Simulation summary

CeNCl in P4/nmm by r2SCAN → theoretical band gap 1.54 eV
ReOCl2 in Immm by r²SCAN+rVV10 → formation energy -1.13 eV per atom
La2FeN3 in Immm by r2SCAN → volume 14.9 Å³ per atom
LiMgH4 in R-3m by r2SCAN → density 1.23 g/cm³, energy above competing phases 305 meV/atom, cohesive energy 2.09 eV/atom, states at Fermi level 0.13 per eV per atom
FeIr3 in Pmm2, double counting: fixed, kelvin: 600 by PBEsol+DMFT at 600 K with a fixed double counting → magnetic ions' share of the states at the poorer edge of the gap by DMFT, taken as 0 if there is no gap or a wide band sets it 0.0 %
LaTh2B2C3 in Pm, spin-paired calculation by r²SCAN+rVV10 → density 8.15 g/cm³, cohesive energy 7.07 eV/atom, states at Fermi level 0.242 per eV per atom
wolframite-type MnReO4 by HSE06 → theoretical band gap 0.68 eV
MgZnTe2 in P-4m2 by PBEsol → shear modulus (Hill average) 16.08 GPa, Young's modulus (Hill average) 42.93 GPa, elastic constant C11 70.33 GPa, elastic constant C12 22.69 GPa, elastic constant C13 36.11 GPa